First-principles data

At the hybrid DFT (HSE06) level, Al2TeS2 (I41md) shows a unit cell volume (20 atoms) of 515.0 Å³ and a volume per atom of 25.75 Å³. At the DFT (r2SCAN) level, Cu2SrO2 (I41/amd) shows a unit cell volume of 291.9 Å³ and a number of formula units Z of 4. According to PBE+D3, ZnPbK2As2 (P-6m2) has a unit cell volume of 189.6 Å³ and a number of formula units Z of 1. At the hybrid DFT (HSE06) level, CuCNSe (R3m) shows a unit cell volume (hexagonal axes, Z = 3) of 246.1 Å³ and a volume per atom of 20.51 Å³. At the r2SCAN0 level, ZnEuGeS4 (Fddd) shows a unit cell volume of 5215 Å³ and a number of formula units Z of 32. At the r2SCAN+D4 level, CuSe2Cl (P21/c) shows a unit cell volume (Z = 4) of 377.1 Å³. At the r2SCAN+rVV10 level, Sc3Rb4O6 (P-3m1) shows a unit cell volume of 217.5 Å³ and a number of formula units Z of 1. At the DFT (r2SCAN) level, OsCeSi3 (I4mm) shows a unit cell volume of 177.1 Å³, a number of formula units Z of 2 and a volume per atom of 17.71 Å³. According to DFT (r2SCAN), LaRhAl5 (P4/mmm) has a unit cell volume of 135.2 Å³ and a number of formula units Z of 1. At the EAM (force field) level, Co3Zr (Pm-3m) shows a unit cell volume of 53.46 Å³ and a number of formula units Z of 1. According to r2SCAN+U+rVV10, Fe3S2I5 (I-4) has a unit cell volume of 1379 Å³ and a number of atoms in the cell of 40. At the rVV10 level, FeRu2Nb (P4/mmm) shows a unit cell volume (Z = 1) of 59.95 Å³ and a volume per atom of 14.99 Å³. At the r2SCAN+rVV10 level, ordered InAs0.25P0.75 (Amm2) shows a unit cell volume (16 atoms) of 417.9 Å³ and a volume per atom of 26.12 Å³. According to MACE-MPA-0+D3(BJ) (machine-learned potential), HfPI (P3m1) has a unit cell volume (3 atoms) of 84.26 Å³. According to HISS, NbLaMg2O6 (R3) has a unit cell volume (hexagonal axes) of 356.1 Å³, a number of formula units Z of 3 and a volume per atom of 11.87 Å³. At the DFT (r2SCAN) level, Hg2SeS (P3221) shows a unit cell volume of 320.4 Å³, a number of formula units Z of 3 and a volume per atom of 26.70 Å³.